DFT-r2SCAN gives Bi4AuMo2ReO16 [P1] a cell volume V (Z = 2) of 693.6 Å³.
r²SCAN+rVV10 gives Rb2NaNbS4 [Fddd] a unit cell volume (64 atoms) of 2010 Å³.
DFT-r2SCAN predicts that VAl3B4 [R-3m] has a volume of the unit cell (hexagonal axes, Z = 3) of 244.8 Å³.
DFT-r2SCAN predicts that AgCd2GaS4 [I-42m] has a unit cell volume of 374.9 Å³ and a number of atoms in the cell of 16.
DFT-PBE gives WC-type tantalum arsenide a unit cell volume (2 atoms) of 35.25 Å³.
DFT-PBEsol gives La3ScC [Pm-3m] a volume of the unit cell (5 atoms) of 140.1 Å³.
PET-OMAD-S (machine-learned potential) gives Ca2SeH2 [I4/mmm] a cell volume V of 161.4 Å³ and a number of atoms in the cell of 10.
r²SCAN+D3(BJ)-ATM predicts that W2MoSiGe5 [C2] has a unit cell volume of 263.2 Å³ and a number of atoms in the cell of 18.
r²SCAN+rVV10 predicts that LiMn2Br2Cl4 [P1] has a unit cell volume of 205.6 Å³ and a number of atoms in the cell of 9.
DFT-r2SCAN gives Li2PtGe [F-43m] a cell volume V (Z = 4) of 216.8 Å³.
DFT-r2SCAN gives Ta4Nb4NiBeSi2 [P4/nbm] a unit-cell volume (Z = 2) of 376.8 Å³ and a volume per atom of 15.70 Å³.
DFT-r2SCAN predicts that CsCl-type NdMg has a unit cell volume (2 atoms) of 59.08 Å³ and a volume per atom of 29.54 Å³.
r²SCAN+rVV10 predicts that AgHg7In32Se24 [P1] has a unit-cell volume (64 atoms) of 1796 Å³ and a volume per atom of 28.07 Å³.
MACE-MPA-0 (machine-learned potential) gives SrAuCuGe2 [I-4m2] a conventional cell volume (10 atoms) of 207.3 Å³.
r²SCAN+rVV10 predicts that Ca2CdZnO2S2 [P3m1] has a unit cell volume of 145.2 Å³ and a number of formula units Z of 1.
HISS gives Pt3S2 [R32] a volume of the conventional unit cell (hexagonal axes) of 249.5 Å³ and a number of formula units Z of 3.
SevenNet-0+D3(BJ) (machine-learned potential) gives BaAgI2Br [C2] a volume of the conventional unit cell of 755.3 Å³ and a number of formula units Z of 4.
DFT-PBE gives IrSn2 [Fm-3m] a volume of the unit cell (Z = 4) of 266.4 Å³.
r²SCAN+rVV10 predicts that CsLaTc2O6 [Fm-3m] has a cell volume (Z = 4) of 514.0 Å³ and a volume per atom of 12.85 Å³.
DFT-r2SCAN predicts that ordered ZnS0.5Se0.5 [I41/amd] has a unit cell volume (16 atoms) of 280.1 Å³.
DFT-r2SCAN gives Mg2CdZnTe4 [Pmm2] a conventional cell volume of 261.9 Å³ and a number of formula units Z of 1.
DFT-PBEsol predicts that La3YPo4 [Pm-3m] has a conventional cell volume of 272.0 Å³, a number of formula units Z of 1 and a volume per atom of 34.01 Å³.
DFT-r2SCAN gives Fe6Zn [R-3m] a volume of the unit cell (hexagonal axes) of 1768 Å³ and a number of atoms in the cell of 147.
DFT-PBEsol gives MnPt3Cu [Cmcm] (remark: not the ground state) a unit cell volume (20 atoms) of 276.8 Å³.